Simulation summary

Calculations on Cu₆ZnAl₅ (Immm, #71) with r2SCAN meta-GGA yield an elastic tensor component C11 of 244 GPa, an elastic tensor component C12 of 133 GPa, an elastic tensor component C13 of 34.9 GPa, an elastic tensor component C22 of 138 GPa, an elastic tensor component C23 of 129 GPa and an elastic tensor component C33 of 249 GPa.